Computed values

Q: What does r2SCAN+rVV10 with HSE06 band edges give for K on Rb's site in rock-salt RbH (space group Fm-3m) (remark: further charges may be stable)?
A: The transition level above valence band (+2/0) is 1.10 eV and the transition level below conduction band (+2/0) is 2.80 eV.

Q: What does r2SCAN+rVV10 with HSE06 band edges give for Sn at the In position in In2AsP (space group No. 115)?
A: The transition level above valence band (+1/0) is 0.88 eV and the transition level below conduction band (+1/0) is 0.01 eV.